When TiAu4 (I4/m) is calculated with hybrid DFT (HSE06), the unit-cell volume (Z = 2) is 169.0 Å³ and the volume per atom is 16.90 Å³.
When Li<sub>4</sub>BiFe<sub>3</sub>O<sub>8</sub> (R-3m) is calculated with PBE+U, the unit-cell volume (hexagonal axes, Z = 3) is 505.4 Å³.